Simulation summary

crystal & space group & system & theory & remark & result \\
\hline
Sc2PdIn & P4/mmm & - & r2SCAN & - & modulus of the palladium nuclear quadrupole coupling e²Qq/h 27.5 MHz; highest Pd NQR frequency 8.26 MHz; V$_{zz}$ at the In nucleus -7.77 ×10²¹ V/m²; asymmetry parameter η of the In EFG tensor 0.00; modulus of the indium nuclear quadrupole coupling e²Qq/h 145 MHz; highest In NQR frequency 24.2 MHz \\
KSr$_2$UO$_5$ & Immm & - & r2SCAN+U & - & U-site μ$_{spin}$ magnitude (incl. SOC) 0.84 μ_B \\
Ba$_2$AcMoO$_6$ & P2$_1$/c & - & r2SCAN+U & - & local magnetic moment on Mo 0.54 μ_B \\
Nb2Al & I4/mmm & - & PET-OMAD-S (machine-learned potential) & - & formation energy -0.12 eV/atom \\
ScIr3B & P-6m2 & - & Meep, on r2SCAN & - & wire grid polarizer contrast ratio at 365 nm 29.4 dB; transmission of the wire grid at 365 nm 66 % \\
AgGaTeS & Cc & Si at the S position & r2SCAN+rVV10, against HSE06's band edges & - & donor ionization energy 1.42 eV; acceptor ionization energy 0.82 eV; ionisation energy of the defect's deepest level with respect to the closer band edge 0.81 eV; defect luminescence band maximum 0.68 eV \\
Zr$_4$GaPbC$_2$ & P$\bar{6}$m2 & - & SevenNet-l3i5 (machine-learned potential) & - & formation energy -0.72 eV/atom \\
Cu$_8$GeS$_6$ & Pmn2$_1$ & - & r2SCAN & - & static relative permittivity 16.8 \\
orthorhombic IrSi (101) with a tetragonal Ba$_2$Nb$_5$O$_9$ (001) overlayer, coincidence cell 2 & - & - & r2SCAN+rVV10 & - & ideal work of separation (W$_{sep}$) 1.46 J/m^2; shortest nearest-neighbor distance across the interface 1.82 Å; work function of the film minus that of the substrate -1.82 eV \\
Sr$_6$TeSe$_2$S$_3$ & C2/m & - & r2SCAN+rVV10 & - & shortest Sr–S distance 2.99 Å; shortest Sr–Se distance 3.11 Å; shortest Sr–Te distance 3.21 Å \\
Se$_5$S$_3$ & P1 & at 6 gigapascals & r2SCAN+D3(BJ) & - & lowest optical phonon frequency at Γ (imaginary shown as negative) 40.79 cm^-1 \\
BaSrO2 & P4/mmm & - & r2SCAN & - & formation energy -2.81 eV/atom \\
SrCaCr2O8 & I-4m2 & - & r2SCAN & - & hull distance 16 meV atom⁻¹; E$_{coh}$ 5.32 eV/atom; theoretical density 3.42 g/cc \\
W1.25Nb3.75Si3 & I4/mcm & random alloy & r2SCAN & - & formation energy -0.56 eV/atom \\
CsB$_6$As$_5$ & C2/m & - & HSE06 & - & calculated lowest direct bandgap 2.12 eV; theoretical density 3.70 g/cc; energy relative to the most stable decomposition products -21 meV atom⁻¹ \\
P-3m1 MgI2(01-11) on I41/a SrWO4(101) & - & - & r2SCAN+rVV10 with HSE06 band edges & - & valence band offset of the film with respect to the substrate 2.14 eV; conduction band offset of the film with respect to the substrate 0.325 eV \\
Ta$_5$Nb$_2$Pt & C2/m & - & r2SCAN & - & ρλ figure of merit along the worst transport axis 12.5 ×10⁻¹⁶ Ω m² \\
Na$_3$Ca$_3$GaP$_4$(10$\bar{1}$0) surface & P6$_3$mc & terminated by Ca over 2 Na, from the bulk band edges & r2SCAN & - & surface IP 2.48 eV \\
FeZr$_3$F$_{15}$ & R$\bar{3}$c & - & r2SCAN+U & - & mean net atomic charge of Fe from Bader analysis 2.19 e; mean net atomic charge of Zr from Bader analysis 2.95 e; mean net atomic charge of F from Bader analysis -0.74 e \\
ZrGeO$_4$ & I4$_1$/a & Ga at the Zr position, 1 out of 8 & PET-OMat-S+D3(BJ) (machine-learned potential) & - & ΔE$_{sub}$ 7.65 eV \\
In$_3$Ga$_4$As$_7$ & R3m & - & PET-OMat-S+D3(BJ) (machine-learned potential) & - & volume 25.4 Å³/atom \\
Ca3Au2Ga9 & Immm & - & r2SCAN & - & imaginary part of the dielectric constant due to interband transitions at 3 eV 16; imaginary part of the dielectric constant due to interband transitions at 5 eV 5.4 \\
ordered GeSe$_{0.2}$S$_{0.8}$ & C2/m & - & HSE06+SOC & - & undoped thermopower at 300 K with ∇T along the direction of best electrical conduction 132 μV/K; undoped thermopower at 600 K with ∇T along the direction of best electrical conduction 83 μV/K; undoped thermopower at 900 K with ∇T along the direction of best electrical conduction 64 μV/K; 300 K undoped thermopower along the axis of second-highest σ 136 μV/K; 600 K undoped thermopower along the axis of second-highest σ 92 μV/K; 900 K undoped thermopower along the axis of second-highest σ 72 μV/K \\
LiBiMnBr$_6$ & P$\bar{3}$1c & - & r2SCAN+U+rVV10 & - & electron effective mass for density of states calculations 1.5 m_e; effective DOS N$_c$ (T = 300 K) 4.6e+19 per cm³; E(next same-spin CB) − E(lowest CB) 0.02 eV; m$_h$* 3.9 m_e; m$_{dh}$* 12 m_e; N$_V$ (300 K) 9.8e+20 per cm³ \\
C$_{15}$H$_{12}$N$_2$O$_2$S & P2$_1$ & - & r2SCAN+rVV10 & - & CBM effective mass 11.00 m_e \\
Ga$_2$S$_2$Te & - & two-dimensional crystal & r2SCAN & - & density of states within about 0.4 eV of the Fermi energy 0.242 states/eV per atom \\
Y$_2$Fe$_3$Ir & P6$_3$/mmc & - & r2SCAN & - & formation energy -0.28 eV/atom \\
K2NiF4-type Ca2SiO4 & I4/mmm & - & rigid-ion Morse (force field) & without LO-TO splitting & highest-frequency Γ mode without LO–TO splitting 844 cm^-1 \\
GaAs$_{1-x}$Sb$_x$ (x = 0.375)/AlAs$_{1-x}$Sb$_x$ (x = 0.1875) heterostructure, coherently strained to (001)-oriented AlAs$_{0.8125}$Sb$_{0.1875}$ & - & - & HSE06+SOC & - & valence band offset of the first layer with respect to the second layer 0.728 eV; calculated bandgap of the first layer 0.806 eV; calculated bandgap of the second layer 1.65 eV \\
tetragonal CaO$_2$ (001) on top of cubic InP (110) & - & - & r2SCAN+rVV10 with HSE06 band edges & - & valence band offset of the film with respect to the substrate -1.54 eV; conduction band offset of the film with respect to the substrate 2.19 eV \\
MoSnSe$_4$ & Imm2 & - & HSE06 & - & largest local magnetic moment (spin contribution) 1.504 μ_B \\
Hf$_3$TeSe$_5$ & P31m & - & HSE06+D3(BJ) & - & lowest optical phonon frequency at Γ (imaginary shown as negative) 59.64 cm^-1 \\